Calculations on cubic WFeCoSi (space group F-43m) with BEEF-vdW (remark: another spin order may be lower) yield a magnetic moment of 2.66 μB per formula unit.
Calculations on triclinic La2VTe5 (space group P1) with r2SCAN+rVV10 (remark: the magnetic order is undecided) yield a magnetic moment of 1.7 μB per formula unit.
Calculations on CdCl2-type nickel dichloride with DFT (LDA) yield a magnetic moment of 0.00 μB per formula unit.
Calculations on monoclinic Co3AlNi4 (space group P2/m) with DFT-PBEsol (remark: another spin order may be lower) yield a magnetic moment of 6.00 μB per formula unit.